Computed values

formula & symmetry & functional & high-frequency dielectric constant ε$_∞$ & ε$_0$ − ε$_∞$ & refractive index (RI) & optical birefringence & sub-bandgap reflectance & electronic polarizability volume [Å³ per formula unit] & experiment \\
\hline
chalcopyrite silver gallium selenide & - & r2SCAN and r2SCAN+rVV10 & 7.75 & 2.69 & 2.78 & 0.030 & 0.222 & 16.2 & electronic permittivity 6.8 (chalcopyrite), refractive index 2.6 (chalcopyrite, mid-infrared), size of the birefringence 0.033 (single crystal, negative (ne < no)) \\
Mn$_4$Be$_3$Ge$_3$O$_{12}$Se & P$\bar{4}$3n & r2SCAN+U and HSE06 & 3.19 & 3.78 & 1.78 & 0.000 & 0.079 & 31.1 & - \\